cubic ScNi4Cu (F-43m, #216) (under an applied pressure of 4 GPa) was studied in r2SCAN, where its theoretical band gap equals 0.00 eV.

Within HSE06, a (101) slab of tetragonal Hf2Co2Au (P4/mbm, #127) (10.2 Å thick film) is found to have a theoretical band gap of 0.00 eV.